First-principles data

CsTbS2 (P63/mmc) was studied in r²SCAN+rVV10 (remark: 4f levels left out), where its energy above the convex hull equals 0.0 meV/atom and its crystallographic density Dx equals 5.14 g cm⁻³.
Co1 Fe2 Ni1 (Pmmm) was studied in r²SCAN, where its shear modulus equals 44 GPa and its Young modulus equals 124 GPa.
Within r²SCAN, C1 Er2 N6 Si4 (P21/c) is found to have an ion-clamped dielectric constant (r²SCAN) of 5.19.
Within r²SCAN+rVV10, C15H12BrNO (P21) is found to have a B/G ratio of 2.50, a compressional wave velocity of 3.37 km/s, a shear sound velocity of 1.72 km/s, a mean sound velocity vm of 1.93 km/s, a Debye characteristic temperature of 266 K and a theoretical minimum κL of 0.82 W/(m K).
F1 H2 K2 Na1 (Cm) (biaxially strained by +2.4% in the (001) plane) was studied in GGA-PBEsol (remark: without LO-TO splitting), where its highest Γ-point phonon frequency equals 875 1/cm.
Pd(111) bonded to YF3(111) (β-YF3 type) was studied in r²SCAN+rVV10, where its interfacial separation equals 2.06 Å.
GaAlNP (P3m1) (+4.5% uniaxial strain along [0001], other dimensions held) was studied in r²SCAN, where its strain energy Es equals 25.12 meV/atom and its uniaxial stress (+ tensile, − compressive) equals 11.34 GPa.
Al0.72Hf0.28O1.64 glass was studied in r²SCAN (remark: a learned potential made the glass), where its ε(0) equals 11.413.
Valence-band holes in α-calcium zinc phosphate was studied in HSE06 + spin-orbit coupling (remark: The holes are so heavy that they may hop rather than move in bands, which the calculation assumes), where its S (300 K, doping 1e+18 cm⁻³) equals 719 μV K⁻¹, its S (300 K, doping 1e+19 cm⁻³) equals 521 μV K⁻¹, its S (300 K, doping 1e+20 cm⁻³) equals 323 μV K⁻¹ and its S (300 K, doping 1e+21 cm⁻³) equals 124 μV K⁻¹.
C14H12Br2S3 (P21212) was studied in r²SCAN+rVV10, where its average Bader volume per C atom equals 10.5 Å³, its average Bader volume per H atom equals 6.8 Å³, its average Bader volume per S atom equals 25.8 Å³ and its average Bader volume per Br atom equals 37.4 Å³.
Within r²SCAN+U, SmCrO3 (Pnma) (remark: 4f levels left out) is found to have an energy above the convex hull of 0.0 meV/atom, a crystallographic density Dx of 7.34 g cm⁻³ and a total mag. moment w/o 4f contribution of 0.00 μB per formula unit. Experimentally, SmCrO3 (Pnma) has a density of 7.352 g/cm³ (perovskite, from unit-cell volume).
Within r²SCAN+rVV10, Bi4 Ge1 S7 (Cm) is found to have an energy above the convex hull of 49 meV/atom, an E_coh per atom of 3.36 eV per atom, a crystallographic density Dx of 6.36 g cm⁻³ and a formation energy E_f calculated with spin–orbit coupling (SOC) of -0.273 eV per atom.